crystal, functional, remark, electron barrier height [eV], hole barrier height [eV]
P-3m1 PtSe2(0001)/Fm-3m K2Te(111), r²SCAN+rVV10 with HSE06 band edges, this method failed a lab check: a barrier's change between two metals on one substrate, 2.43, 0.354
Im-3m K(110) on I41/a BaWO4(112), r²SCAN+rVV10 with HSE06 band edges, this method failed a lab check: a barrier's change between two metals on one substrate, 0.416, 5.80
P2_13 CoSi(111)/Fm-3m Na2Se(111), r²SCAN+rVV10 with HSE06 band edges, this method failed a lab check: a barrier's change between two metals on one substrate, 1.42, 1.53